Ba3SrGe2 (Ibam), free holes / r2SCAN + spin-orbit coupling (remark: The undoped crystal's own electrons and holes change the coefficient by 10 μV/K or more up to 10¹⁹ per cm³ at 300 K, up to 10¹⁹ at 600 K and up to 10²⁰ at 900 K, and the second set's often at heavier doping and lower temperature too. Those values, of which some even have their sign reversed, hang on the gap, and on giving electrons and holes the same relaxation time. r2SCAN usually makes a gap too narrow. HSE06 gives these bands a gap of 0.24 eV) / S (300 K, doping 1e+18 cm⁻³): 54 μV/K / S (300 K, doping 1e+19 cm⁻³): 227 μV/K / S (300 K, doping 1e+20 cm⁻³): 109 μV/K / S (300 K, doping 1e+21 cm⁻³): 25 μV/K
GaTaO4 (I41md), free holes / HSE06 + spin-orbit coupling / S (300 K, doping 1e+18 cm⁻³): 571 μV/K / S (300 K, doping 1e+19 cm⁻³): 374 μV/K / S (300 K, doping 1e+20 cm⁻³): 186 μV/K / S (300 K, doping 1e+21 cm⁻³): 54 μV/K
Be2PN3 (Cmc21), electrons / r2SCAN + spin-orbit coupling / S (300 K, doping 1e+18 cm⁻³): -425 μV/K / S (300 K, doping 1e+19 cm⁻³): -233 μV/K / S (300 K, doping 1e+20 cm⁻³): -80 μV/K / S (300 K, doping 1e+21 cm⁻³): -59 μV/K
struvite-type KMgAsO4·6H2O, free holes / r2SCAN + spin-orbit coupling (remark: The holes are so heavy that they may hop rather than move in bands, which the calculation assumes) / S (300 K, doping 1e+18 cm⁻³): 824 μV/K / S (300 K, doping 1e+19 cm⁻³): 626 μV/K / S (300 K, doping 1e+20 cm⁻³): 428 μV/K / S (300 K, doping 1e+21 cm⁻³): 234 μV/K
Y2Ti2O7 (C2/m), holes / HSE06 + spin-orbit coupling / S (300 K, doping 1e+18 cm⁻³): 622 μV/K / S (300 K, doping 1e+19 cm⁻³): 424 μV/K / S (300 K, doping 1e+20 cm⁻³): 238 μV/K / S (300 K, doping 1e+21 cm⁻³): 120 μV/K
Ba2LaTaO6 (P21/c), free holes / r2SCAN + spin-orbit coupling / S (300 K, doping 1e+18 cm⁻³): 753 μV/K / S (300 K, doping 1e+19 cm⁻³): 555 μV/K / S (300 K, doping 1e+20 cm⁻³): 358 μV/K / S (300 K, doping 1e+21 cm⁻³): 168 μV/K
Bi2S3 (C2/m), electrons / r2SCAN + spin-orbit coupling (remark: The undoped crystal's own electrons and holes change the coefficient by 10 μV/K or more up to 10¹⁸ per cm³ at 600 K and up to 10¹⁹ at 900 K, and the second set's often at heavier doping and lower temperature too. Those values hang on the gap, and on giving electrons and holes the same relaxation time. r2SCAN usually makes a gap too narrow. HSE06 gives these bands a gap of 0.62 eV) / S (300 K, doping 1e+18 cm⁻³): -342 μV/K / S (300 K, doping 1e+19 cm⁻³): -162 μV/K / S (300 K, doping 1e+20 cm⁻³): -55 μV/K
Cs2RbYF6 (Fm-3m), electrons in the conduction band / r2SCAN + spin-orbit coupling / S (300 K, doping 1e+18 cm⁻³): -400 μV/K / S (300 K, doping 1e+19 cm⁻³): -209 μV/K / S (300 K, doping 1e+20 cm⁻³): -66 μV/K
MgHgS2 (P-4m2), electrons / HSE06 + spin-orbit coupling / S (300 K, doping 1e+18 cm⁻³): -285 μV/K / S (300 K, doping 1e+19 cm⁻³): -115 μV/K / S (300 K, doping 1e+20 cm⁻³): -31 μV/K
Ba2Zr7O16 (R-3), electrons in the conduction band / r2SCAN + spin-orbit coupling / S (300 K, doping 1e+18 cm⁻³): -671 μV/K / S (300 K, doping 1e+19 cm⁻³): -473 μV/K / S (300 K, doping 1e+20 cm⁻³): -274 μV/K / S (300 K, doping 1e+21 cm⁻³): -80 μV/K
CsSn2Br5 (I4/mcm), free holes / HSE06 + spin-orbit coupling / S (300 K, doping 1e+18 cm⁻³): 697 μV/K / S (300 K, doping 1e+19 cm⁻³): 499 μV/K / S (300 K, doping 1e+20 cm⁻³): 303 μV/K / S (300 K, doping 1e+21 cm⁻³): 123 μV/K
Rb3BAs2 (C2/c), electrons / r2SCAN + spin-orbit coupling / S (300 K, doping 1e+18 cm⁻³): -474 μV/K / S (300 K, doping 1e+19 cm⁻³): -287 μV/K / S (300 K, doping 1e+20 cm⁻³): -145 μV/K / S (300 K, doping 1e+21 cm⁻³): -43 μV/K